Computed values

When Cs₂CuI₃ (space group C2/c) is calculated with r2SCAN+rVV10, the quadrupole coupling size (Cu) is 47.9 MHz and the highest NQR line (Cu) is 23.9 MHz.